compound  space group  system  functional  result
La2AuInSe5  Cmc21  -  r²SCAN+rVV10  volume 26.0 Å3/atom
Sr3Au4Al7  C2/m, monoclinic  -  DFT-r2SCAN  unscreened plasma energy of the conduction electrons 3.72 eV; minimum unscreened ħω_p over polarizations 2.41 eV; lowest plasmon energy ħω_pl 13.14 eV; −ε_1/ε_2 at 633 nm 0.43; solar absorptivity of the opaque material 33 %; VLT (10 nm film) 23 %
Ba2SrCa  Cmmm, orthorhombic  -  DFT-r2SCAN  magnetization M 0.00 μB/atom
NaNpO2(AsO4)  P-1, triclinic  -  r²SCAN+U  volume 15.7 Å3/atom
Y4GeSeS2  P2/m, monoclinic  -  DFT-r2SCAN  Y–S nearest-neighbor distance 2.79 angstrom; Y–Ge nearest-neighbor distance 2.82 angstrom; Y–Se nearest-neighbor distance 2.89 angstrom
CuSnF6  C2/c  -  DFT-r2SCAN  elastic constant C46 0.8 GPa
La7SbS5  Cmcm, orthorhombic  -  r²SCAN+rVV10  density of states at the Fermi energy 0.60 per eV per atom
CaMg5Sc4  P4/mmm  neutral Sc vacancy (next to 8 Mg and 6 Sc), 40-atom cell, from the pure elements  DFT-r2SCAN  formation energy E_f 1.69 eV